Calculated properties

Crystal  Symmetry  Functional  Maximum hole effective mass over all directions [m₀]  Valence-band density-of-states effective mass [m₀]  Effective density of states in the valence band at 300 K [per cm³]
orthorhombic Al1 Bi2 Li1 Rb2  Ibam  HSE06 + SOC  8.3  0.70  1.5e+19